Simulation summary

Crystal	Symmetry	Case	Method	Remark	Result
Zr2FeAl3	P63/mmc	Ni substituting for Al, 1 in 18	PBEsol+DMFT	not the ground state	largest lasting moment of a d shell in the paramagnet 0.644 μB; largest instantaneous moment of a d shell 1.914 μB
tetragonal KFeP	P4/nmm, tetragonal	at a pressure of 1.5 GPa	PBEsol+DMFT	-	largest lasting moment of a d shell in the paramagnet 0.267 μB; largest instantaneous moment of a d shell 1.723 μB; mass enhancement of the quasiparticles 1.372
tetragonal NbPd2Pt	I4/mmm, tetragonal	-	PBEsol+DMFT	-	largest lasting moment of a d shell in the paramagnet 0.143 μB; largest instantaneous moment of a d shell 1.736 μB; mass enhancement of the quasiparticles 1.114
trigonal NiGe4	P3121, trigonal	biaxial ε_∥ = -1%, (0001) plane	PBEsol+DMFT	-	largest lasting moment of a d shell in the paramagnet 0.032 μB; largest instantaneous moment of a d shell 0.999 μB; mass enhancement of the quasiparticles 1.067
orthorhombic HfZr2VN4	Pmmm, orthorhombic	-	PBEsol+DMFT	-	largest lasting moment of a d shell in the paramagnet 1.953 μB; largest instantaneous moment of a d shell 2.422 μB
tetragonal Ru2VO6	P42/mnm, tetragonal	-	PBEsol+DMFT	-	largest lasting moment of a d shell in the paramagnet 0.522 μB; largest instantaneous moment of a d shell 1.617 μB; mass enhancement of the quasiparticles 1.532
orthorhombic CrCu5	Cmmm, orthorhombic	lattice fixed to that of CrNi5	PBEsol+DMFT	-	largest lasting moment of a d shell in the paramagnet 3.661 μB; largest instantaneous moment of a d shell 3.848 μB
trigonal Ba3ScRu2O9	P-3m1, trigonal	-	PBEsol+DMFT	-	largest lasting moment of a d shell in the paramagnet 1.775 μB; largest instantaneous moment of a d shell 2.223 μB
D019 MoRh3	P63/mmc	-	PBEsol+DMFT	-	largest lasting moment of a d shell in the paramagnet 0.093 μB; largest instantaneous moment of a d shell 1.795 μB; mass enhancement of the quasiparticles 1.168
Hf3PdNi2	P4/mmm	-	PBEsol+DMFT	-	largest lasting moment of a d shell in the paramagnet 0.089 μB; largest instantaneous moment of a d shell 1.056 μB; mass enhancement of the quasiparticles 1.122
orthorhombic HfV2N	Cmmm, orthorhombic	-	PBEsol+DMFT	-	largest lasting moment of a d shell in the paramagnet 0.293 μB; largest instantaneous moment of a d shell 1.841 μB; mass enhancement of the quasiparticles 1.302
triclinic CuZn2P2O8	P-1, triclinic	-	PBEsol+DMFT	-	largest lasting moment of a d shell in the paramagnet 0.869 μB; largest instantaneous moment of a d shell 0.941 μB
triclinic CoPt2Pd	P-1, triclinic	-	PBEsol+DMFT	-	largest lasting moment of a d shell in the paramagnet 1.856 μB; largest instantaneous moment of a d shell 1.982 μB
orthorhombic MnFeB2	Amm2, orthorhombic	biaxially strained by +4.5% in the (001) plane, cell otherwise fixed	PBEsol+DMFT	-	largest lasting moment of a d shell in the paramagnet 1.959 μB; largest instantaneous moment of a d shell 2.627 μB
monoclinic Co2Pd2Ni5	C2/m, monoclinic	-	PBEsol+DMFT	-	largest lasting moment of a d shell in the paramagnet 1.648 μB; largest instantaneous moment of a d shell 1.890 μB
hexagonal W2MoCrN4	P-6m2, hexagonal	(11-20)-oriented surface, 5.6 Å thick layer	PBEsol+DMFT	-	largest lasting moment of a d shell in the paramagnet 1.648 μB; largest instantaneous moment of a d shell 2.437 μB; mass enhancement of the quasiparticles 2.043
monoclinic CoMnS3	P21/m, monoclinic	(010)-oriented surface, 9.8 Å thick layer	PBEsol+DMFT	-	largest lasting moment of a d shell in the paramagnet 2.086 μB; largest instantaneous moment of a d shell 2.654 μB
monoclinic RhGaSe3	P21/m, monoclinic	two-dimensional crystal, 1 monolayer	PBEsol+DMFT	-	largest lasting moment of a d shell in the paramagnet 0.000 μB; largest instantaneous moment of a d shell 1.165 μB
cubic VMo3	Fm-3m, cubic	at a pressure of 5 GPa	PBEsol+DMFT	-	largest lasting moment of a d shell in the paramagnet 0.080 μB; largest instantaneous moment of a d shell 1.816 μB; mass enhancement of the quasiparticles 1.125
trigonal BaMnWO6	P312, trigonal	(11-20)-oriented surface, 5.1 Å thick layer	PBEsol+DMFT	-	largest lasting moment of a d shell in the paramagnet 2.881 μB; largest instantaneous moment of a d shell 3.103 μB
tetragonal MnFeNi2	P4/mmm, tetragonal	neutral interstitial H atom, 32-atom supercell	PBEsol+DMFT	-	largest lasting moment of a d shell in the paramagnet 3.272 μB; largest instantaneous moment of a d shell 3.501 μB
TiCoPtAl	F-43m	-1.2% uniaxial strain along [001]	PBEsol+DMFT	-	largest lasting moment of a d shell in the paramagnet 1.130 μB; largest instantaneous moment of a d shell 1.614 μB
tetragonal Cu2SnGaP4	I-4, tetragonal	-	PBEsol+DMFT	-	largest lasting moment of a d shell in the paramagnet 0.015 μB; largest instantaneous moment of a d shell 0.483 μB; mass enhancement of the quasiparticles 1.006
orthorhombic MnCu2B4	Immm, orthorhombic	-	PBEsol+DMFT	-	largest lasting moment of a d shell in the paramagnet 1.585 μB; largest instantaneous moment of a d shell 2.353 μB
tetragonal HfFePdAl	I-4m2, tetragonal	neutral Pd-on-Hf antisite, 32-atom supercell	PBEsol+DMFT	-	largest lasting moment of a d shell in the paramagnet 1.256 μB; largest instantaneous moment of a d shell 2.014 μB
tetragonal CoIrNi2Cu8	I4/mmm, tetragonal	-	PBEsol+DMFT	-	largest lasting moment of a d shell in the paramagnet 1.220 μB; largest instantaneous moment of a d shell 1.721 μB; mass enhancement of the quasiparticles 2.141
monoclinic Hf3VC3N	Cm, monoclinic	lattice fixed to that of Ti3VC3N	PBEsol+DMFT	-	largest lasting moment of a d shell in the paramagnet 0.035 μB; largest instantaneous moment of a d shell 1.714 μB; mass enhancement of the quasiparticles 1.072
tetragonal La2Rh4CoAs3	P-4m2, tetragonal	-	PBEsol+DMFT	-	largest lasting moment of a d shell in the paramagnet 1.745 μB; largest instantaneous moment of a d shell 1.940 μB
triclinic iron tungstate	P-1, triclinic	-	PBEsol+DMFT	-	largest lasting moment of a d shell in the paramagnet 3.787 μB; largest instantaneous moment of a d shell 3.819 μB
L12 TiCo3	-	-	PBEsol+DMFT	-	largest lasting moment of a d shell in the paramagnet 0.324 μB; largest instantaneous moment of a d shell 1.615 μB
tetragonal Ti2Ge	I4/mcm, tetragonal	-	PBEsol+DMFT	-	largest lasting moment of a d shell in the paramagnet 0.094 μB; largest instantaneous moment of a d shell 1.650 μB; mass enhancement of the quasiparticles 1.183
orthorhombic CoMn7B4	Amm2, orthorhombic	-	PBEsol+DMFT	-	largest lasting moment of a d shell in the paramagnet 0.944 μB; largest instantaneous moment of a d shell 2.152 μB; mass enhancement of the quasiparticles 1.658